Simulation summary

r2SCAN+rVV10 with HSE06 band edges run on InSiTe in R-3m, point defect v_Te finished: E(1−/0) - E_VBM = 0.81 eV, E_CBM - E(1−/0) = 0.09 eV
DFT-HSE06 run on K2Ca6Si4O15 in P2/c, point defect Si_i finished: E(4−/2−) - E_VBM = 6.46 eV, E_CBM - E(4−/2−) = 0.20 eV
DFT-HSE06 run on RbZn2(BO3)Cl2 in R32, point defect Be_B (remark: further charges may be stable) finished: E(1−/0) - E_VBM = 1.30 eV, E_CBM - E(1−/0) = 4.31 eV
DFT-HSE06 run on Ba2ZnBi2 in Ibam, point defect v_Ba finished: E(1−/0) - E_VBM = 0.01 eV, E_CBM - E(1−/0) = 0.54 eV, E(2−/1−) - E_VBM = 0.04 eV, E_CBM - E(2−/1−) = 0.51 eV
DFT-HSE06 run on Y3O4Br in Cmcm, Br vacancy finished: E(0/1+) - E_VBM = 4.25 eV, E_CBM - E(0/1+) = 1.52 eV, E(1−/0) - E_VBM = 4.95 eV, E_CBM - E(1−/0) = 0.82 eV
r2SCAN with HSE06 band edges run on BaSi(PO4)2 in C2/m, point defect F_O, site 4i at 0.32 0 0.88 (remark: further charges may be stable) finished: E(1−/1+) - E_VBM = 4.20 eV, E_CBM - E(1−/1+) = 3.20 eV
r2SCAN+rVV10 with HSE06 band edges run on Hg4BeSe5 in I-4, point defect v_Be (remark: further charges may be stable) finished: E(0/2+) - E_VBM = 0.13 eV, E_CBM - E(0/2+) = 0.49 eV, E(2−/0) - E_VBM = 0.33 eV, E_CBM - E(2−/0) = 0.29 eV
r2SCAN+rVV10 with HSE06 band edges run on Ge2SiS4 in P21/c, point defect Si_i (remark: further charges may be stable) finished: E(0/2+) - E_VBM = 1.49 eV, E_CBM - E(0/2+) = 1.55 eV, E(2−/0) - E_VBM = 1.81 eV, E_CBM - E(2−/0) = 1.23 eV
DFT-HSE06 run on Au3ScO6 in P-1, point defect Cr_Sc finished: E(0/1+) - E_VBM = 0.33 eV, E_CBM - E(0/1+) = 2.21 eV
DFT-HSE06 run on Ca(OH)Cl in P63mc, point defect Li_Ca finished: E(1−/1+) - E_VBM = 1.32 eV, E_CBM - E(1−/1+) = 5.57 eV
DFT-HSE06 run on zircon-type ZrSiO4, La_Zr-N_O associate finished: E(0/1+) - E_VBM = 1.51 eV, E_CBM - E(0/1+) = 4.94 eV, E(1−/0) - E_VBM = 2.06 eV, E_CBM - E(1−/0) = 4.40 eV, E(2−/1−) - E_VBM = 2.91 eV, E_CBM - E(2−/1−) = 3.54 eV
DD-RSH-CAM run on Sc6WO12 in R-3, point defect Nb_W (remark: further charges may be stable) finished: E(1−/1+) - E_VBM = 1.66 eV, E_CBM - E(1−/1+) = 4.00 eV
DFT-r2SCAN run on 4H-SiC, v_Si-O_i associate (remark: v_Si–O_i(-2) can rearrange into a lower defect; v_Si–O_i can rearrange into a lower defect) finished: E(2−/1−) - E_VBM = 2.26 eV
DFT-HSE06 run on LaTa3O9 in Pnma, point defect v_Ta, site 4a at 0 0 0 finished: E(2+/3+) - E_VBM = 0.57 eV, E_CBM - E(2+/3+) = 3.73 eV, E(1−/0) - E_VBM = 1.50 eV, E_CBM - E(1−/0) = 2.79 eV, E(5−/1−) - E_VBM = 1.92 eV, E_CBM - E(5−/1−) = 2.37 eV
r2SCAN+rVV10 with HSE06 band edges run on ScI3 in R-3, point defect Hf_Sc (remark: further charges may be stable) finished: E(0/1+) - E_VBM = 2.23 eV, E_CBM - E(0/1+) = 0.81 eV
r2SCAN with HSE06 band edges run on Gd2S3-type Y2O3 in Pnma, point defect N_O, site 4c at 0.13 0.25 0.78 finished: E(2+/3+) - E_VBM = 0.73 eV, E_CBM - E(2+/3+) = 3.55 eV, E(1+/2+) - E_VBM = 1.24 eV, E_CBM - E(1+/2+) = 3.04 eV, E(0/1+) - E_VBM = 1.88 eV, E_CBM - E(0/1+) = 2.39 eV